| Compound | Symmetry | Method | Result |
|---|---|---|---|
| Si | C2/m, no. 12 | DFT (PBEsol) | cell volume V 333.0 Å³; number of atoms in the cell 16 |
| Ru₂YbGe₂ | I4/mmm, no. 139 | MACE-MPA-0 (machine-learned potential) | cell volume V 183.3 Å³; number of atoms in the cell 10 |
| B₄NP₂As | Pmm2, no. 25 | rev-vdW-DF2 | cell volume V 117.0 Å³; number of formula units Z 1 |
| La₄Ba₄SbAs₃ | Amm2, no. 38 | DFT (r2SCAN) | cell volume V 838.1 Å³; number of formula units Z 2; volume per atom 34.92 Å³ |
| Ni₂SiGe | Pmc2₁, no. 26 | PET-OMat-S (machine-learned potential) | cell volume V 103.1 Å³; number of formula units Z 2 |
| PdHfHg | P4/nmm, no. 129 | DFT (PBEsol) | cell volume V 112.2 Å³; number of atoms in the cell 6; volume per atom 18.70 Å³ |
| InB₄P₄Sb | R3m, no. 160 | DFT (PBEsol) | cell volume V (hexagonal axes, 30 atoms) 457.7 Å³ |
| tetragonal GaAgS₂ | - | DFT (PBEsol) | cell volume V 339.6 Å³; number of atoms in the cell 16 |
| TaTe₂ | P6₃/mmc, no. 194 | PBE+D3(BJ) | cell volume V (Z = 2) 154.7 Å³ |
| BaF2 | P63mc | DFT (PBE) | cell volume V 120.8 Å³; number of formula units Z 2; volume per atom 20.14 Å³ |
| Al₃Sc₄N₇ | Cm, no. 8 | DFT (PBEsol) | cell volume V (28 atoms) 282.1 Å³ |
| TiGaF6 | R-3 | DFT (PBEsol) | cell volume V (hexagonal axes, 24 atoms) 304.7 Å³ |